First-principles data

ClCs5F4 (C2/m, #12) by r2SCAN+rVV10 → m_h* (∥ b) 2.6 m0
BaO8RuV2 (P-3, #147) by r²SCAN → net spin moment 0.00 μ_B/atom
MgO6TeTi (P-31c, #163), electrons in the conduction band by HSE06 with spin–orbit coupling → thermoelectric power at 600 K and a carrier density of 1e+18 cm⁻³ -635 uV/K, thermoelectric power at 600 K and a carrier density of 1e+19 cm⁻³ -438 uV/K, thermoelectric power at 600 K and a carrier density of 1e+20 cm⁻³ -248 uV/K, thermoelectric power at 600 K and a carrier density of 1e+21 cm⁻³ -106 uV/K
Cl6K2W (C2/m, #12) by r2SCAN+U+rVV10 → average Bader volume per K atom 21.4 Å³, average Bader volume per W atom 12.8 Å³, average Bader volume per Cl atom 29.9 Å³
Ga2Ir2Ta2Zr (R-3m, #166) by r²SCAN → volume per atom 18.2 Å³/atom
Re(10-10) (P6_3/mmc)/Au(111) (Fm-3m) junction, fit 4 by r2SCAN+rVV10 → interface separation energy 3.44 J/m², shortest nearest-neighbour distance across the interface 2.65 Å, Φ(film) − Φ(substrate) -0.393 eV
In(101) (I4/mmm)/Hf5Al3N(10-10) (P6_3/mcm) junction by r2SCAN+rVV10 → interface separation energy 2.11 J/m², shortest nearest-neighbour distance across the interface 2.75 Å, Φ(film) − Φ(substrate) -0.752 eV
Ga2Se4Zn (P-42m, #111), nitrogen substituting for selenium by r2SCAN with HSE06 band edges (remark: further charges may be stable) → PL FWHM (300 K, electron capture, initial charge 0) 0.36 eV
Ag3SSe3Ta (R3m, #160) by r2SCAN+rVV10 → Ag RMS displacement per axis at 0 K 0.054 Å, Ta RMS displacement per axis at 0 K 0.034 Å, Se RMS displacement per axis at 0 K 0.047 Å, S RMS displacement per axis at 0 K 0.054 Å
GdScSi (I4/mmm) by r²SCAN (remark: without LO-TO splitting) → top zone-centre optical mode 281 cm⁻¹
Ni2Si2Y3 (Pbcm, #57), (102) surface plane by r²SCAN → work function φ 2.97 eV
Co2FeIn (Immm, #71) by GGA-PBEsol → net spin moment 1.27 μ_B/atom
GeMn2Pd5 (Pbam, #55) by r²SCAN → ρ × λ (worst axis) 36.3 ×10⁻¹⁶ Ω m²
Sc2In4O9 (P-3c1) by HSE → calculated E_gap 4.06 eV
LaNi2AsN (Cmcm) by r²SCAN → reflectivity (450 nm) 39 %, reflectivity (550 nm) 40 %, reflectivity (633 nm) 46 %, reflectivity (650 nm) 47 %
Cd3HgSe4 (P-43m, #215) by r2SCAN with spin–orbit coupling (remark: The undoped crystal's own electrons and holes change the coefficient by 10 μV/K or more up to 10¹⁸ per cm³ at 600 K and up to 10¹⁹ at 900 K, and the second set's often at heavier doping and lower temperature too. Those values, of which some even have their sign reversed, hang on the gap, and on giving electrons and holes the same relaxation time. r2SCAN usually makes a gap too narrow. HSE06 gives these bands a gap of 0.94 eV) → intrinsic carrier concentration n_i at T = 300 K 2e+14 cm^-3, intrinsic carrier concentration n_i at T = 600 K 8.3e+16 cm^-3, intrinsic carrier concentration n_i at T = 900 K 8.5e+17 cm^-3
AgF8Li2Si (Cmmm, #65) by r²SCAN → nearest-neighbour Si–F distance 1.68 Å, nearest-neighbour Li–F distance 2.00 Å, nearest-neighbour Ag–F distance 2.01 Å
Cd2GeP4Sn (I-4, #82), neutral cadmium-site vacancy, 2a site (0, 0, 0), Cd-rich conditions by r²SCAN → formation enthalpy 2.93 eV
Sb2Se3(100) (Pnma)/MgAl2O4(110) (Fd-3m) by r2SCAN+rVV10 with HSE06 band edges → barrier height for holes going from the film to the substrate 2.24 eV, barrier height for electrons going from the substrate to the film -3.69 eV
Li4Np3Se8Y (R-3m, #166) by r²SCAN → convex hull distance ΔE_hull 11 meV per atom, energy of cohesion 4.54 eV atom⁻¹, density ρ 6.22 g/cc, ΔE_f with SOC -1.764 eV atom⁻¹
Mo3Pt5 (P4/mmm, #123) by r²SCAN → mean density of states in a window of roughly ±0.2 eV centred on E_F 0.699 states/eV per atom, Voigt–Reuss–Hill shear modulus 127.1 GPa, E_Hill 330.8 GPa, elastic stiffness coefficient c11 529.1 GPa, elastic stiffness coefficient c12 104.0 GPa, elastic stiffness coefficient c13 195.2 GPa
Au3Bi2Pd2 (P-1, #2) by r²SCAN → magnitude of e²qQ/h at the Bi site 177 MHz, highest Bi NQR frequency 27.8 MHz
Mg9Pd3Sr (C2/m, #12) by r²SCAN → CIELAB lightness 90, color coordinate a* -1, CIELAB b* 11, CIELAB chroma 11
Au2PdSr6 (Pnnm, #58) by r²SCAN → shear modulus G 9 GPa, E-modulus 24 GPa